First-principles data

- HgIn4As4Se (R3m): HSE06+D3 magnetic moment per formula unit 0.00 μB
- PX-phase lead titanate: DFT-r2SCAN total magnetization per formula unit 0.00 Bohr magnetons
- Mn2Cr3O12 (P21/c): r2SCAN+U magnetic moment 0.00 μB per formula unit
- SrLaAlO4 (strontium lanthanum aluminate) (P21/c): DFT-HSE06 magnetic moment 0.00 μB per formula unit